Computed values

Formula & Space group & Theory & Conventional cell volume [Å³] & Number of formula units Z \\
\hline
Co2PdPtNi8 & C2/m, no. 12 & r²SCAN+rVV10 & 272.0 & 2 \\